1. Sr2MnRhO6 in I4/m: r2SCAN+U real part of the dielectric function at 633 nm 4.2, imaginary part of the dielectric function at 633 nm 6.6
2. orthorhombic ordered Ta₁.₅Nb₁.₅B₂ in Amm2: r2SCAN real part of the dielectric function at 633 nm 2.8, imaginary part of the dielectric function at 633 nm 24
3. monoclinic In₂Pd₃Pt₂ in C2/m: r2SCAN real part of the dielectric function at 633 nm -7.5, imaginary part of the dielectric function at 633 nm 16
4. Fe3Co in P2/m: r2SCAN real part of the dielectric function at 633 nm -2.5, imaginary part of the dielectric function at 633 nm 19
5. hexagonal Co₃Ni₂Y in P6/mmm: r2SCAN real part of the dielectric function at 633 nm -5.9, imaginary part of the dielectric function at 633 nm 23
6. tetragonal AuCCrY₂ in P4/mmm: r2SCAN real part of the dielectric function at 633 nm 1.2, imaginary part of the dielectric function at 633 nm 15
7. cubic CuGaMgSc in F4̄3m: r2SCAN real part of the dielectric function at 633 nm -3.2, imaginary part of the dielectric function at 633 nm 12
8. tetragonal Pd₃Zn in I4/mmm: r2SCAN real part of the dielectric function at 633 nm -6.9, imaginary part of the dielectric function at 633 nm 25
9. orthorhombic Bi₈Ca₃Pd₄ in Pbam: r2SCAN+rVV10 real part of the dielectric function at 633 nm -7.4, imaginary part of the dielectric function at 633 nm 19
10. orthorhombic Sn₄Sr in Cmcm: r2SCAN real part of the dielectric function at 633 nm -22, imaginary part of the dielectric function at 633 nm 20
11. orthorhombic AlLaRu in Pnma: r2SCAN real part of the dielectric function at 633 nm -2.5, imaginary part of the dielectric function at 633 nm 25
12. orthorhombic GeMoTi in Pmmn: r2SCAN real part of the dielectric function at 633 nm 4.3, imaginary part of the dielectric function at 633 nm 24